Formula  Space group  Case  Theory  Remark  Result
GaAlF6  #148  magnesium atom occupying a gallium lattice site (Mg_{Ga})  HSE06  further charges may be stable  (-1/0) level relative to the valence band maximum 1.23 eV; (-1/0) level's depth below the conduction band minimum 7.69 eV
Sc4NS3  Cmmm  on the lattice of Sc4BS3  r2SCAN  -  resistivity ρ at 300 K 53.6 micro-ohm cm
In7GaP6Sb2  Cm  Al substituting for In (site 4 of 5), 1 in 14  r2SCAN+D3(BJ)  -  energy of substitution -0.47 eV
Mn3Sn(PO4)6  #1  -  r2SCAN+U  -  main component V_zz of the EFG tensor at Sn 1.33 ×10²¹ V/m²; (V_xx − V_yy)/V_zz at the Sn site 0.97
LiSrBS3  #62  hole carriers  r2SCAN with spin–orbit coupling  -  maximum PF/τ at room temperature 21 ×10¹⁰ W/(m K² s); maximum PF/τ at 600 K 36 ×10¹⁰ W/(m K² s); maximum PF/τ at 900 K 41 ×10¹⁰ W/(m K² s)
MgSnSb2  I-42d  Mg vacancy, in the growth that favours it most  r2SCAN+rVV10 with HSE06 band edges  -  midgap formation energy 1.32 eV
amorphous O66.67Hf33.33  -  silver atom occupying a hafnium site (Ag_{Hf})  HSE06  this method missed its lab check; a learned potential made the glass  site-to-site standard deviation of the vertical transition level (0 → -1) relative to the valence band maximum 0.41 eV; site-to-site standard deviation of the vertical transition level (-1 → -2) relative to the valence band maximum 0.28 eV; site-to-site standard deviation of the vertical transition level (-2 → -1) relative to the valence band maximum 0.30 eV; site-to-site standard deviation of the vertical transition level (-2 → -3) relative to the valence band maximum 0.35 eV; site-to-site standard deviation of the vertical transition level (-3 → -2) relative to the valence band maximum 0.27 eV
MnTiO4  P21212  neutral O vacancy, O-rich  r2SCAN  -  formation energy E_f 2.60 eV
AgCu3S2  Ibam  -  HSE06  -  calculated bandgap energy 1.73 eV
wadeite (K2ZrSi3O9)  -  phosphorus atom occupying a silicon lattice site (P_{Si})  r2SCAN with HSE06 band edges  further charges may be stable  unpaired electron count at charge +1 0.00; unpaired electron count at charge 0 1; unpaired electron count at charge -1 0.00
TaAl2  #65  -  PBEsol  -  calculated bandgap energy 0.00 eV
rhombohedral beta-copper(I) thiocyanate  -  arsenic atom occupying a sulfur lattice site (As_{S})  HSE06  further charges may be stable  (-1/0) level relative to the valence band maximum 1.15 eV; (-1/0) level's depth below the conduction band minimum 2.27 eV
Sr3IrO6  #14  -  r2SCAN  -  stiffness coefficient c44 49.6 GPa; stiffness coefficient c55 38.9 GPa; stiffness coefficient c66 64.5 GPa; stiffness coefficient c15 -3.9 GPa; stiffness coefficient c25 14.0 GPa; stiffness coefficient c35 -14.6 GPa
IrH2F6  #14  -  r2SCAN+rVV10  -  closest H–F contact distance 1.06 Å; closest Ir–F contact distance 1.89 Å
Nb2CrMn  #225  -  r2SCAN  -  G 74.7 GPa; elastic modulus (E) 200 GPa; Poisson's ratio ν 0.34; ρ_calc 8.36 g/cm3; modulus of hydrostatic compression 202 GPa; universal anisotropy 1.2
Hf2Pd6Au  #12  -  r2SCAN  -  real relative permittivity (n² − k²) at 633 nm 6.5; absorptive part ε_2 of the complex permittivity for 633 nm light 20
ZnInGaS4  #82  T/K = 300  r2SCAN  -  κ_ph 10 W/m·K; isotopically pure lattice thermal conductivity 10 W/m·K; lattice thermal conductivity at a crystallite size of 100 nm 4.3 W/m·K; lattice thermal diffusivity 6.3 mm²/s; C_V 1.64 MJ/(m³ K); specific-heat-weighted anharmonic phonon linewidth in percent of frequency 1.1
W2TeSe3  #156  -  r2SCAN+rVV10 and r2SCAN  -  Fröhlich coupling constant α for holes 0.046; hole-polaron binding energy E_b 1.1 meV; hole polaron effective mass 0.97 m0; effective LO phonon energy ħω_LO 25 meV
Ni6SnGe  #187  -  r2SCAN  -  lightness (L*) 81; color coordinate a* -3; CIE 1976 b* coordinate 9; chroma C* 10
Ta5Ru6Rh  Immm  -  r2SCAN  -  N(E_F) with SOC 0.51 per eV per atom; E_coh with spin-orbit coupling 7.04 eV atom⁻¹
CrRh5  #123  +1.2% uniaxial deformation along [100]  r2SCAN  -  cell length c 11.21 Å; ρ_calc 11.65 g/cm3; mean nearest-neighbour distance 2.616 Å; shortest Cr–neighbor distance in the first coordination shell 2.566 Å; maximum first-shell Cr–neighbour separation r_max 2.701 Å; mean transverse normal strain -0.290 %
YGa2  #191  -  r2SCAN  -  main component V_zz of the EFG tensor at Y 1.47 ×10²¹ V/m²; (V_xx − V_yy)/V_zz at the Y site 0.00; main component V_zz of the EFG tensor at Ga 0.72 ×10²¹ V/m²; (V_xx − V_yy)/V_zz at the Ga site 0.00; Ga NQCC (absolute value) 2.97 MHz; highest pure quadrupole resonance frequency of gallium 1.49 MHz
La3Si6N11  #100  -  r2SCAN  -  rms vibrational amplitude of lanthanum along a single axis at T = 298 K 0.066 Å; rms vibrational amplitude of silicon along a single axis at T = 298 K 0.054 Å; rms vibrational amplitude of nitrogen along a single axis at T = 298 K 0.069 Å
Li3Sr2C6O6N6F  #176  T/K = 300  r2SCAN  -  percentage ratio of third-order to harmonic forces under classical thermal sampling 12; four-phonon percentage of the total scattering rate of heat-carrying phonons 8; 100 × κ_C/(κ_P + κ_C) 21